DFT results

tetragonal Ba$_{5}$Bi$_{3}$F (I4/mcm) / r2SCAN+rVV10 / cell volume: 1411 Å³ / number of atoms in the cell: 36
hexagonal Hf$_{2}$GaB$_{6}$ (P6/mmm) / LDA+SOC / unit cell volume (Z = 1): 84.64 Å³
trigonal Cs$_{2}$LiCrF$_{6}$ (P-3m1) / PBE0-1/3 / cell volume (Z = 1): 173.9 Å³
monoclinic Sn$_{2}$Si$_{3}$GeP$_{8}$ (Pm) / PET-MAD-S 1.6 (machine-learned potential) / cell volume V: 318.2 Å³ / number of atoms in the cell: 14 / volume per atom: 22.73 Å³
orthorhombic CoPd$_{5}$Ni$_{6}$ (Pmm2) / MACE-MPA-0 (machine-learned potential) / conventional cell volume (12 atoms): 155.8 Å³
cubic CaPtSi (F-43m) / DFT (r2SCAN) / unit cell volume: 253.3 Å³ / number of atoms in the cell: 12 / volume per atom: 21.11 Å³
tetragonal Cs$_{2}$Sn$_{2}$Cl$_{3}$I$_{3}$ (P-4m2) / DFT-PBE / unit cell volume (10 atoms): 438.8 Å³
orthorhombic Ga$_{2}$BiSbO$_{8}$ (Cmmm) / DFT (LDA) / cell volume (24 atoms): 269.8 Å³ / volume per atom: 11.24 Å³
cubic Sc$_{3}$PbC (Pm-3m) / DFT (r2SCAN) / cell volume: 94.44 Å³ / number of formula units Z: 1 / volume per atom: 18.89 Å³
trigonal TlCdInBr$_{6}$ (P312) / DFT-PBEsol / volume of the unit cell (Z = 1): 303.2 Å³ / volume per atom: 33.69 Å³
monoclinic Na$_{3}$FeSiCO$_{7}$ (P2$_{1}$/m) / HISS (remark: not the ground state) / cell volume (26 atoms): 299.0 Å³
rhombohedral BiAsSe$_{3}$ (R3m) / optB88-vdW / volume of the conventional unit cell (hexagonal axes): 396.8 Å³ / number of formula units Z: 3 / volume per atom: 26.45 Å³
monoclinic ZrW$_{2}$Mo (P2/m) / RPBE / cell volume: 69.94 Å³ / number of formula units Z: 1
rhombohedral Sc$_{2}$GeCl$_{2}$ (R-3m) / rev-vdW-DF2 / cell volume V (hexagonal axes, 15 atoms): 333.0 Å³
rhombohedral LiYS$_{2}$ (R-3m) / PET-MAD-S 1.6 (machine-learned potential) / unit cell volume (hexagonal axes, Z = 3): 245.0 Å³
rhombohedral Ir$_{3}$PtRh$_{4}$ (R-3m) / DFT (r2SCAN) / unit cell volume (hexagonal axes, 24 atoms): 338.0 Å³
CsMg6Ti11Cd3ZnB30 (P31m) / DFT-PBEsol / conventional cell volume (52 atoms): 616.7 Å³
cubic MgTaRu$_{2}$ (Fm-3m) / hybrid DFT (HSE06) / unit cell volume: 238.2 Å³ / number of atoms in the cell: 16
Ga3NP2 (I-4m2) / DFT (r2SCAN) / cell volume (Z = 2): 203.4 Å³
Co6AlSi (P4/mmm) / DFT (r2SCAN) / cell volume V (8 atoms): 87.60 Å³
Nd3YSe6 (R3) / DFT (r2SCAN) / unit cell volume (hexagonal axes): 933.6 Å³ / number of atoms in the cell: 30
α-cristobalite GeO2 (P41212) / PET-OMat-S (machine-learned potential) / unit cell volume: 188.9 Å³ / number of atoms in the cell: 12
trigonal FeNi$_{3}$Ga$_{2}$ (P-3m1) / DFT (r2SCAN) / unit cell volume: 70.32 Å³ / number of atoms in the cell: 6
triclinic InHf$_{9}$TaO$_{21}$ (P-1) / DFT (r2SCAN) / unit cell volume: 764.2 Å³ / number of formula units Z: 2
tetragonal LiNiO$_{2}$ (I4$_{1}$/amd) / DFT-PBEsol / conventional cell volume: 128.0 Å³ / number of formula units Z: 4
β-Mg$_{3}$As$_{2}$ / LAK / unit cell volume: 106.9 Å³ / number of formula units Z: 1
Ba8Sr7Bi8In8RhO48 (P1) / B3LYP / volume of the conventional unit cell (80 atoms): 1221 Å³
TaMoRu3Pt3 (P-6m2) / PET-OMAD-S (machine-learned potential) / cell volume (8 atoms): 115.8 Å³
hexagonal NaLiCO$_{3}$ (P-62m) / DFT (r2SCAN) / cell volume V: 198.0 Å³ / number of atoms in the cell: 18 / volume per atom: 11.00 Å³
Au2ZnSnS4 (I-42m) / DFT-PBE / cell volume V (Z = 2): 380.3 Å³ / volume per atom: 23.77 Å³
tetragonal Ti$_{7}$NbMo$_{2}$Ni$_{2}$ (I4mm) / SOGGA / unit-cell volume: 357.4 Å³ / number of formula units Z: 2
rhombohedral LaInSeTe (R3m) / DFT-PBE / unit cell volume (hexagonal axes, Z = 3): 418.5 Å³